DFT results

1. Pd2Pt5Cu2 (C2/m, #12): r2SCAN reflectance (λ = 450 nm) 66 %, reflectance (λ = 550 nm) 71 %, reflectance (λ = 633 nm) 74 %, reflectance (λ = 650 nm) 74 %
2. CaAu3 (Pmmn): r2SCAN reflectance (λ = 450 nm) 51 %, reflectance (λ = 550 nm) 71 %, reflectance (λ = 633 nm) 70 %, reflectance (λ = 650 nm) 69 %
3. ZrCoRhGa (F-43m): r2SCAN reflectance (λ = 450 nm) 48 %, reflectance (λ = 550 nm) 47 %, reflectance (λ = 633 nm) 44 %, reflectance (λ = 650 nm) 44 %
4. C15 Laves phase TaV2: r2SCAN reflectance (λ = 450 nm) 64 %, reflectance (λ = 550 nm) 64 %, reflectance (λ = 633 nm) 64 %, reflectance (λ = 650 nm) 63 %
5. CaNi (Pnma, #62): r2SCAN reflectance (λ = 450 nm) 51 %, reflectance (λ = 550 nm) 50 %, reflectance (λ = 633 nm) 48 %, reflectance (λ = 650 nm) 49 %
6. Ba2ZnSi3 (Fmmm, #69): r2SCAN reflectance (λ = 450 nm) 39 %, reflectance (λ = 550 nm) 38 %, reflectance (λ = 633 nm) 32 %, reflectance (λ = 650 nm) 32 %
7. LaCu3 (Pmmn): r2SCAN reflectance (λ = 450 nm) 49 %, reflectance (λ = 550 nm) 54 %, reflectance (λ = 633 nm) 66 %, reflectance (λ = 650 nm) 68 %
8. Mg15Sb (P-6m2, #187): r2SCAN reflectance (λ = 450 nm) 86 %, reflectance (λ = 550 nm) 86 %, reflectance (λ = 633 nm) 85 %, reflectance (λ = 650 nm) 85 %
9. Sc2Pd2Ga3Al (Cm, #8): r2SCAN reflectance (λ = 450 nm) 49 %, reflectance (λ = 550 nm) 53 %, reflectance (λ = 633 nm) 54 %, reflectance (λ = 650 nm) 55 %
10. Zr2CuAg (Pmma, #51): r2SCAN reflectance (λ = 450 nm) 62 %, reflectance (λ = 550 nm) 56 %, reflectance (λ = 633 nm) 55 %, reflectance (λ = 650 nm) 55 %
11. LaAg4ZnAl2 (R-3m, #166): r2SCAN reflectance (λ = 450 nm) 51 %, reflectance (λ = 550 nm) 60 %, reflectance (λ = 633 nm) 59 %, reflectance (λ = 650 nm) 62 %
12. NdNiGe2 (Cmcm, #63): r2SCAN reflectance (λ = 450 nm) 47 %, reflectance (λ = 550 nm) 46 %, reflectance (λ = 633 nm) 49 %, reflectance (λ = 650 nm) 49 %
13. Ti2Ta (P6/mmm, #191): r2SCAN reflectance (λ = 450 nm) 55 %, reflectance (λ = 550 nm) 59 %, reflectance (λ = 633 nm) 61 %, reflectance (λ = 650 nm) 60 %
14. Y6Ni2Bi (Immm): r2SCAN reflectance (λ = 450 nm) 48 %, reflectance (λ = 550 nm) 47 %, reflectance (λ = 633 nm) 48 %, reflectance (λ = 650 nm) 49 %
15. CaAg2AlS4 (I-42m, #121): r2SCAN reflectance (λ = 450 nm) 22 %, reflectance (λ = 550 nm) 19 %, reflectance (λ = 633 nm) 15 %, reflectance (λ = 650 nm) 14 %
16. Hf2Si (P6_3/mmc, #194): r2SCAN reflectance (λ = 450 nm) 52 %, reflectance (λ = 550 nm) 53 %, reflectance (λ = 633 nm) 53 %, reflectance (λ = 650 nm) 54 %
17. AgZn5Al4 (C2/m, #12): r2SCAN reflectance (λ = 450 nm) 78 %, reflectance (λ = 550 nm) 78 %, reflectance (λ = 633 nm) 82 %, reflectance (λ = 650 nm) 83 %
18. La2Ni2SbAs (P-6m2): r2SCAN reflectance (λ = 450 nm) 36 %, reflectance (λ = 550 nm) 43 %, reflectance (λ = 633 nm) 48 %, reflectance (λ = 650 nm) 48 %
19. Zr4CoSi (P4/mcc): r2SCAN reflectance (λ = 450 nm) 52 %, reflectance (λ = 550 nm) 54 %, reflectance (λ = 633 nm) 57 %, reflectance (λ = 650 nm) 58 %
20. Ba2Ta5O9 (P4/mmm, #123): r2SCAN reflectance (λ = 450 nm) 25 %, reflectance (λ = 550 nm) 28 %, reflectance (λ = 633 nm) 33 %, reflectance (λ = 650 nm) 34 %
21. La5Y3P8 (R-3m, #166): r2SCAN+rVV10 reflectance (λ = 450 nm) 33 %, reflectance (λ = 550 nm) 32 %, reflectance (λ = 633 nm) 35 %, reflectance (λ = 650 nm) 35 %
22. YScMg4 (F-43m, #216): r2SCAN reflectance (λ = 450 nm) 54 %, reflectance (λ = 550 nm) 49 %, reflectance (λ = 633 nm) 46 %, reflectance (λ = 650 nm) 45 %
23. PdAg2Au6 (C2/m, #12): r2SCAN reflectance (λ = 450 nm) 53 %, reflectance (λ = 550 nm) 60 %, reflectance (λ = 633 nm) 65 %, reflectance (λ = 650 nm) 66 %
24. CaMg9Zn2 (I4_1/amd, #141): r2SCAN reflectance (λ = 450 nm) 82 %, reflectance (λ = 550 nm) 81 %, reflectance (λ = 633 nm) 80 %, reflectance (λ = 650 nm) 81 %
25. Sn6As5 (C2/m, #12): r2SCAN+rVV10 reflectance (λ = 450 nm) 70 %, reflectance (λ = 550 nm) 71 %, reflectance (λ = 633 nm) 69 %, reflectance (λ = 650 nm) 69 %
26. Ca3Zn4P2 (P-62m, #189): r2SCAN reflectance (λ = 450 nm) 50 %, reflectance (λ = 550 nm) 49 %, reflectance (λ = 633 nm) 55 %, reflectance (λ = 650 nm) 55 %
27. HfRhZnAl (F-43m, #216): r2SCAN reflectance (λ = 450 nm) 45 %, reflectance (λ = 550 nm) 41 %, reflectance (λ = 633 nm) 49 %, reflectance (λ = 650 nm) 53 %
28. MnFePd6 (P4/mmm, #123): r2SCAN reflectance (λ = 450 nm) 63 %, reflectance (λ = 550 nm) 58 %, reflectance (λ = 633 nm) 61 %, reflectance (λ = 650 nm) 63 %
29. TiVFe2 (Fm-3m): r2SCAN reflectance (λ = 450 nm) 46 %, reflectance (λ = 550 nm) 50 %, reflectance (λ = 633 nm) 53 %, reflectance (λ = 650 nm) 54 %
30. MnNiCuGa (F-43m): r2SCAN reflectance (λ = 450 nm) 44 %, reflectance (λ = 550 nm) 46 %, reflectance (λ = 633 nm) 51 %, reflectance (λ = 650 nm) 52 %
31. La2CuBi4 (P-4m2, #115): r2SCAN+rVV10 reflectance (λ = 450 nm) 43 %, reflectance (λ = 550 nm) 42 %, reflectance (λ = 633 nm) 42 %, reflectance (λ = 650 nm) 43 %
32. Ba2Au7Ga (P-4m2, #115): r2SCAN reflectance (λ = 450 nm) 49 %, reflectance (λ = 550 nm) 58 %, reflectance (λ = 633 nm) 58 %, reflectance (λ = 650 nm) 57 %